[Meep, on r²SCAN] UIrGe (space group No. 62): photomask dense-line image contrast = 95.3 %, mask's best-focus shift between two pitches = 6.4 nm
[Meep, on r²SCAN] Ca2AgIn (space group No. 51): photomask dense-line image contrast = 95.4 %, mask's best-focus shift between two pitches = 14.1 nm